Calculated properties

Formula	Space group	Theory	Result
Ni6Ge2Si	P-62m	DFT-PBEsol	unit cell volume 101.8 Å³; number of atoms in the cell 9
GeRu2O7	No. 20	r²SCAN+rVV10	unit cell volume 1210 Å³; number of atoms in the cell 120
Al7Nb5Ta	No. 160	DFT-r2SCAN	unit cell volume (hexagonal axes) 632.8 Å³; number of formula units Z 3
GdLa17O24Cl6	No. 1	DFT-r2SCAN	unit cell volume 1003 Å³; number of atoms in the cell 48
Co5B2P	No. 140	DFT-r2SCAN	unit cell volume 292.2 Å³; number of atoms in the cell 32
Ca2Mg2Au4AlGa	C222	DFT-PBEsol	unit cell volume 415.9 Å³; number of formula units Z 2; volume per atom 20.80 Å³
HfZrC2	P4/mmm	DFT-PBE	unit cell volume (4 atoms) 51.21 Å³
TcNi2	Immm	DFT-r2SCAN	unit cell volume 69.72 Å³; number of formula units Z 2